First-principles data

ScZr<sub>2</sub>NbFe<sub>8</sub> (space group P-4m2), (113) surface plane / r2SCAN+rVV10 / E<sub>surf</sub>: 2.81 J m⁻²
Mg<sub>2</sub>Sc<sub>3</sub>Cu (space group P4/mmm), (110) surface plane, film thickness 4.6 Å / SevenNet-l3i5 (machine-learned potential) / E<sub>surf</sub>: 0.79 J m⁻²
orthorhombic Mo<sub>5</sub>TeO<sub>16</sub>, (101) surface plane / r2SCAN meta-GGA (remark: may be polar) / E<sub>surf</sub>: 0.45 J m⁻²
Cu2MgGeSe4 (space group I-42m), (001) surface, ending in half a plane of Cu over 2 Se / r2SCAN meta-GGA / E<sub>surf</sub>: 0.33 J m⁻²
SrV2O6 (space group Pnma), (010) surface, ending in SrV2O6 over SrV2O6 / r2SCAN meta-GGA / E<sub>surf</sub>: 0.66 J m⁻²
ordered Mg<sub>0.5</sub>Zn<sub>0.5</sub>Se (space group P-4m2), (113) surface plane / r2SCAN meta-GGA / E<sub>surf</sub>: 0.62 J m⁻²
WRhPt (space group Imm2), (100) surface plane, film thickness 5.5 Å / r2SCAN meta-GGA / E<sub>surf</sub>: 2.61 J m⁻²
Ba5YO6 (space group C2/m), (11-1) surface / r2SCAN meta-GGA / E<sub>surf</sub>: 0.50 J m⁻²
CuHgPS<sub>4</sub> (space group Pna2<sub>1</sub>), (110) surface plane / r2SCAN meta-GGA / E<sub>surf</sub>: 0.17 J m⁻²
YSc<sub>2</sub>Mg<sub>6</sub> (space group P6/mmm), (0001) surface plane, outermost layer a half layer of YSc<sub>2</sub>, subsurface 6 Mg / r2SCAN meta-GGA / E<sub>surf</sub>: 1.06 J m⁻²
ScZrRh<sub>2</sub>SbTe (space group P-4m2), (100) surface plane / r2SCAN+rVV10 (remark: may be polar) / E<sub>surf</sub>: 1.70 J m⁻²
V7Sn (space group I4/mmm), (100) surface, 8.5 Å film / r2SCAN+SOC (remark: doubtful: it includes the strain energy of another functional's geometry) / E<sub>surf</sub>: 2.40 J m⁻²